DFT results

r²SCAN+rVV10 gives In2Te2Se [Cc] (at 300 K) a wavenumber below which vibrational modes carry 50% of the heat current of 24 cm^-1 and a wavenumber below which vibrational modes carry 90% of the heat current of 44 cm^-1.
r2SCAN meta-GGA predicts that intermetallic LiPd7 [Fm-3m, no. 225] has a Pd 4d electron count per atom (filled states) of 9.3 and a normalized first moment of the occupied Pd 4d projected density of states about E_F of -2.59 eV.
HSE06 + spin-orbit coupling predicts that hole transport in Ag2CdSiSe4 [I-42m, no. 121] has a maximum power factor divided by relaxation time at 300 K of 13 ×10¹⁰ W/(m K² s), a maximum power factor divided by relaxation time at 600 K of 33 ×10¹⁰ W/(m K² s) and a maximum power factor divided by relaxation time at 900 K of 49 ×10¹⁰ W/(m K² s).
r²SCAN+U gives BaMnCrO6 [P21/c] an average volume per atom of 14 Å³ per atom.
DFT (PBEsol) gives zinc palladium phosphide (ZnPdP) [F-43m, no. 216] a density of states N(E) averaged over approximately E_F ± 0.2 eV of 0.428 states/eV per atom, a Fermi-surface average of v_F of 7.226 10⁵ m/s, a directionally averaged bare plasma frequency of 6.313 eV and a ρ × λ (directional average) of 9.306 10⁻¹⁶ Ω m².
As measured, Pd2MnGa (Fm-3m) has a formation enthalpy of -218 kJ/mol, or -0.565 eV/atom (L21). r²SCAN-L predicts that intermetallic Pd2MnGa [Fm-3m, no. 225] has a formation energy per atom of -0.5 eV per atom.
r²SCAN+rVV10 gives Sr(SH)Cl [C2/m] an electron effective mass parallel to the layers of 0.82 m_e, an electron DOS mass m_de of 2.1 m_e, an effective density of states for electrons at T = 300 K of 7.5e+19 cm^-3, a spacing of the two lowest CBs of 0.72 eV, an effective mass of a hole (m*_h) of 4.8 m_e and an in-plane hole effective mass m*_h,∥ of 3.8 m_e.
r2SCAN meta-GGA predicts that bismuth iridium oxide (BiIrO4) [C2/c, no. 15] has a formation energy per atom of -1.0 eV per atom.
r2SCAN meta-GGA predicts that intermetallic TaRe3Be8 [P3m1, no. 156] has an average Bader volume per Ta atom of 13.7 Å3, an average Bader volume per Re atom of 25.6 Å3 and an average Bader volume per Be atom of 3.3 Å3.
r²SCAN+rVV10 predicts that sodium bismuth indium bromide (Na2BiInBr6) [R3, no. 146] has an average volume per atom of 33 Å³ per atom.
r²SCAN+rVV10 predicts that amorphous Si69Mg19B12 oxide (remark: a learned potential made the glass) has a dens. of 2.350 g/cm³, a Young's modulus (Y) of 68.997 GPa, a mean coordination of the cations of 4.018, an avg. bond length of 1.688 angstrom and a formation energy of -2.905 eV per atom.
r2SCAN meta-GGA gives calcium tungsten nitride (CaWN3) [C2/m, no. 12] a formation energy relative to the convex hull of 72 meV per atom, a cohesive energy of 5.71 eV per atom, a crystallographic density D_x of 6.34 g/cm³ and a heat of formation with spin-orbit effects included of -0.820 eV per atom.
r²SCAN+rVV10 gives Fm-3m KF (100)/C2/c BiVO4 (010) a work of separation per unit area of 0.582 J m-2, a shortest nearest-neighbor distance across the interface of 2.49 angstrom and an interfacial dipole energy of -2.44 eV.
r²SCAN + spin-orbit coupling predicts that intermetallic NbFeIrGa [F-43m, no. 216] has a MAE density of -3.30 MJ/m³ and a MAE of -1.2 meV per magnetic atom.
r²SCAN+U+rVV10 predicts that MnTa2F12 [P-1] has a compression modulus of 22 GPa.
r²SCAN+rVV10 and r²SCAN gives tungsten selenide (WSe2) [P-6m2, no. 187] a frequency of the strongest Raman-active phonon of 254 cm^-1, an area percentage of the strongest Raman peak of 67, a scattering efficiency of the strongest Raman-active phonon of 2000 ×10⁻⁹ per cm per sr, a Raman efficiency (total) of 2900 ×10⁻⁹ per cm per sr and an average electronic permittivity ε_el of 11.15.
r2SCAN meta-GGA gives strontium palladium silicide (SrPdSi) [P2_13, no. 198] a strontium 4d density of states at the Fermi energy per eV per strontium atom of 0.18, a palladium 4d density of states at the Fermi energy per eV per palladium atom of 0.087 and a silicon 3p density of states at the Fermi energy per eV per silicon atom of 0.26.
mBEEF predicts that Sn2Sb2Te5 [P-3m1] has an electron band mass of 0.09 m_e.
r2SCAN meta-GGA predicts that intermetallic Ti2CoNi [P4/mmm, no. 123] has an electric field gradient (EFG) V_zz at titanium nuclei of -0.50 ×10²¹ V/m², an EFG asymmetry parameter η at the Ti site of 0.28, a Ti NQCC (absolute value) of 3.00 MHz, a highest Ti NQR frequency of 0.638 MHz, an electric field gradient (EFG) V_zz at cobalt nuclei of -1.31 ×10²¹ V/m² and an EFG asymmetry parameter η at the Co site of 0.52.
r²SCAN+rVV10 predicts that yttrium palladium telluride (Y6PdTe5) [C2/m, no. 12] has an average Bader volume per Pd atom of 37.5 Å3, an average Bader volume per Y atom of 17.0 Å3 and an average Bader volume per Te atom of 40.9 Å3.
HSE06 + spin-orbit coupling predicts that n-type carriers in trigonal K1.5Na0.5CrO4 (remark: The electrons are so heavy that they may hop rather than move in bands, which the calculation assumes) has a maximum power factor divided by relaxation time at 300 K of 10 ×10¹⁰ W/(m K² s), a maximum power factor divided by relaxation time at 600 K of 11 ×10¹⁰ W/(m K² s) and a maximum power factor divided by relaxation time at 900 K of 9.5 ×10¹⁰ W/(m K² s).
r²SCAN+rVV10 predicts that NH4Au(SCN)2 [C2/c, no. 15] has a formation energy relative to the convex hull of 158 meV per atom, a cohesive energy of 4.14 eV per atom, a crystallographic density D_x of 3.34 g/cm³ and a heat of formation with spin-orbit effects included of -0.043 eV per atom.
r²SCAN with HSE06 band edges predicts that CrB2 on ZnTe(001) (remark: this method failed a lab check: a barrier's change between two contacts on one III–V crystal; this method failed a lab check: a barrier's change between two nitrides or other such compounds on Si or Ge) has an electron injection barrier of 1.10 eV and a hole injection barrier of 0.86 eV.
Measurements on BaSiO3 (P212121) find a refractive index of 1.67. r²SCAN-L gives orthorhombic BaSiO3 a photon energy at which the absorption coefficient reaches 10 μm⁻¹ of 6.165 eV, a reflectance at 589 nm of 7.549 %, an optical constant n at 589 nm of 1.758, a k (589 nm) of 0.000, an optical constant n at 193 nm of 2.269 and a k (193 nm) of 0.258.